According to r²SCAN+rVV10, InPaSe$_{3}$ (Cmcm, No. 63) has a unit cell volume of 594.8 Å³ and a number of formula units Z of 4.